First-principles data

compound, space group, case, theory, percentage ratio of third-order to harmonic forces under classical thermal sampling, four-phonon scattering as a percentage of all scattering of heat-carrying phonons, coherence contribution to lattice thermal conductivity in percent
ilmenite NaBiO3, R-3, at 600 K, DFT (r2SCAN), 22, 15, 13
Ba2CaB2O6, #166, calculated at 300 K, DFT (r2SCAN), 14, 21, 35
Al5As3S3, #25, calculated at 300 K, DFT (r2SCAN), 17, 11, 0.00
LaBa3S4, #13, calculated at 600 K, r2SCAN+rVV10, 26, 19, 5
Sc2Ba2O5, #123, calculated at 300 K, DFT (r2SCAN), 15, 18, 14
YLaS3, #62, calculated at 300 K, r2SCAN+rVV10, 18, 20, 19
W2VAlO8, #13, calculated at 300 K, r2SCAN+U, 14, 3, 4
W2O11P2, #62, calculated at 600 K, DFT (r2SCAN), 18, 28, 37
PtNiO4, #65, calculated at 300 K, r2SCAN+U, 13, 10, 0.00
MoZnN2, #194, calculated at 600 K, DFT (r2SCAN), 16, 24, 5
KAs4O6I, #191, calculated at 300 K, r2SCAN+rVV10, 15, 23, 11
pyrochlore In2Mn2O7, -, calculated at 300 K, r2SCAN+U, 13, 19, 25
WNi4, I4/m, at 300 K, DFT (r2SCAN), 14, 5, 1
Ba2InOsO6, Fm-3m, at 300 K, DFT (r2SCAN), 18, 18, 6
AgSeO4, #15, calculated at 300 K, DFT (r2SCAN), 17, 25, 9
ordered TiGe0.25Si1.75, #24, calculated at 600 K, DFT (r2SCAN), 21, 9, 13
bcc Mo, -, calculated at 300 K, DFT (r2SCAN), 9, 6, 0.00
Ga4InCuTe8, #111, calculated at 300 K, r2SCAN+rVV10, 20, 9, 2
La2MgZrO6, P21/c, at 300 K, DFT (r2SCAN), 14, 6, 12
HfMn2Te4, #12, calculated at 600 K, r2SCAN+rVV10, 29, 22, 20
CrMgYS4, #74, calculated at 300 K, DFT (r2SCAN), 18, 8, 3
YLaO2Te, #107, calculated at 300 K, DFT (r2SCAN), 15, 11, 2
MnCoTeO6, #102, calculated at 300 K, r2SCAN+U, 14, 3, 1
AgCaF4, #140, calculated at 300 K, DFT (r2SCAN), 22, 11, 10
chalcopyrite SnBeP2, -, calculated at 300 K, DFT (r2SCAN), 15, 7, 0.00
NbOF3, #63, calculated at 300 K, r2SCAN+rVV10, 16, 21, 13
Hg2MgS3, #36, calculated at 300 K, r2SCAN+rVV10, 27, 40, 21
In2BaAs2, #10, calculated at 600 K, r2SCAN+rVV10, 28, 11, 13
BaNb2O3(PO4)2, R-3c, at 300 K, DFT (r2SCAN), 13, 18, 32
NiKIO6, #149, calculated at 300 K, DFT (r2SCAN), 13, 10, 2
NaGeO(AsO4), C2/c, at 300 K, DFT (r2SCAN), 15, 7, 9
thiospinel Cr2MgS4, -, calculated at 600 K, DFT (r2SCAN), 22, 9, 4